First-principles data

Within r²SCAN, CrGa2 (P4/mmm, no. 123) is found to have a rigidity modulus of 53 GPa and a modulus of elasticity of 128 GPa.
Within r²SCAN, Al7La3Mg2 (R-3m, no. 166) is found to have a rigidity modulus of 51.6 GPa, a modulus of elasticity of 123 GPa, a transverse contraction ratio of 0.19, a density of 4.11 g cm⁻³, a K of 66.7 GPa and a universal anisotropy factor A_U of 0.02.